Computed values

- Pb2CGe [R3m]: PET-OMat-S (machine-learned potential) volume of the conventional unit cell (hexagonal axes) 313.5 Å³, number of atoms in the cell 12, volume per atom 26.12 Å³
- HfCoSn [P-62m]: r²SCAN cell volume V (9 atoms) 155.1 Å³, volume per atom 17.23 Å³
- KTaO3 [R-3, No. 148]: r²SCAN unit cell volume (hexagonal axes, Z = 6) 456.3 Å³
- InGaSeTe [Fmmm, No. 69]: r²SCAN volume of the unit cell 920.5 Å³, number of atoms in the cell 32
- Sr2IrAuIn4 [Amm2, No. 38]: r²SCAN conventional cell volume 400.3 Å³, number of formula units Z 2
- 1T-NbS2 [P-3m1, No. 164]: rev-vdW-DF2 unit cell volume (3 atoms) 56.70 Å³
- Hf3Ge3N8 [R-3m, No. 166]: r²SCAN conventional cell volume (hexagonal axes, Z = 3) 491.6 Å³
- Sr2MgTeO6 [C2/m, No. 12]: r²SCAN cell volume V 497.6 Å³, number of formula units Z 4, volume per atom 12.44 Å³
- TlRhSnBr6 [P3, No. 143]: vdW-DF-cx cell volume V 260.0 Å³, number of atoms in the cell 9
- Ti2ZrMoN4 [P-6m2, No. 187]: PET-OMAD-S (machine-learned potential) volume of the unit cell (Z = 1) 81.59 Å³
- Cu2CdZnO4 [Pm, No. 6]: SevenNet-l3i5 (machine-learned potential) unit cell volume 105.0 Å³, number of formula units Z 1
- Mg4Co3IrSn4 [I-42m, No. 121]: GGA-PBEsol unit cell volume 436.5 Å³, number of atoms in the cell 24
- CuGaOS [P2_1/c, No. 14]: r²SCAN volume of the conventional unit cell 268.0 Å³, number of atoms in the cell 16
- ThAuSn [P-6m2]: r²SCAN unit cell volume (6 atoms) 155.5 Å³
- AgInFe4O8 [F-43m]: MACE-MPA-0 (machine-learned potential) (remark: not the ground state) unit cell volume 687.9 Å³, number of formula units Z 4
- TiCoCu [Cmcm]: HSE06 cell volume 149.2 Å³, number of formula units Z 4, volume per atom 12.44 Å³